Computed values

When Y2GeSe (R-3m) is calculated with r²SCAN+rVV10, the interband ε2 (0.5 eV) is 14, the interband ε2 (0.75 eV) is 12, the interband ε2 (1 eV) is 13, the interband ε2 (1.25 eV) is 13, the interband ε2 (1.5 eV) is 12 and the interband ε2 (2 eV) is 10.
We ran HSE06+SOC on electron carriers in BiScS3 (P2_1/m) and found that its Seebeck coefficient at 300 K (doping 1e+18 per cm³) is -520 μV/K, its Seebeck coefficient at 300 K (doping 1e+19 per cm³) is -324 μV/K, its Seebeck coefficient at 300 K (doping 1e+20 per cm³) is -144 μV/K and its Seebeck coefficient at 300 K (doping 1e+21 per cm³) is -20 μV/K.
We ran DFT-PBE on Sr2SnSe5 (P21212) and found that its energy of formation is -1.18 eV per atom.
We ran r²SCAN+rVV10 with HSE06 band edges on the SrBiO3 (10-1) [P2_1/c]/AlSb (110) [F-43m] heterojunction and found that its valence offset (film less substrate) is -0.98 eV and its conduction offset (film less substrate) is -1.45 eV.
We ran r²SCAN+rVV10 on PtSe2 (0001) [P-3m1] on PbTi3O7 (001) [P2_1/m] and found that its shortest distance across is 2.79 Å and its interface dipole is -0.66 eV.
We ran DFT-PBEsol on MnCo (Pmma) and found that its volume is 10.0 Å³ per atom.
We ran PET-OMAD-S+D3(BJ) (machine-learned potential) on As substituting for S (next to 3 Zr) in ZrSnS2Se2 (P3m1) (1 in 8) and found that its substitution energy is 2.51 eV.
When holes in Ag4SiO4 (P42/n) is calculated with r²SCAN+SOC (remark: The undoped crystal's own electrons and holes change the coefficient by 10 μV/K or more up to 10¹⁸ per cm³ at 900 K, and the second set's often at heavier doping and lower temperature too. Those values hang on the gap, and on giving electrons and holes the same relaxation time. r2SCAN usually makes a gap too narrow. HSE06 gives these bands a gap of 1.84 eV), the highest power factor over relaxation time (300 K) is 8.7 ×10¹⁰ W/(m K² s), the highest power factor over relaxation time (600 K) is 20 ×10¹⁰ W/(m K² s) and the highest power factor over relaxation time (900 K) is 26 ×10¹⁰ W/(m K² s).
When MoSi2 (110) [I4/mmm] on Pd3P2S8 (0001) [P-3m1] is calculated with r²SCAN+rVV10, the shortest distance across is 2.42 Å and the interface dipole is -0.78 eV.
When the VFe4Co (111) surface (P4/mmm) is calculated with DFT-r2SCAN, the work function is 4.31 eV.
We ran r²SCAN+rVV10 with HSE06 band edges on F at the Se position (F_Se) in BaLaAgSe2S (Cmcm) (remark: further charges may be stable) and found that its emission width at 300 K (hole capture at charge -1) is 0.43 eV.
We ran DFT-r2SCAN on Ta2Ni3B2 (Cmmm) and found that its states at Fermi level with spin-orbit coupling is 0.43 per eV per atom and its cohesive energy with spin-orbit coupling is 6.36 eV/atom.